Simulation summary

With HSE06, we obtain for Nb$_{2}$In$_{5}$ (100) in P4/mbm (15.0 Å thick) an electron work function of 4.03 eV.

With PBEsol, we obtain for Cr$_{7}$C$_{3}$ (112) in Pnma (spin-restricted) an electron work function of 4.06 eV.

With r²SCAN, we obtain for Hf$_{3}$Zr$_{2}$Si$_{4}$ (210) in P4$_{1}$2$_{1}$2 an electron work function of 3.82 eV.

Calculations on Sr$_{2}$MnO$_{3}$Cl (001) in P4/nmm (outermost layer Cl, subsurface Sr) with r²SCAN yield an electron work function of 4.78 eV.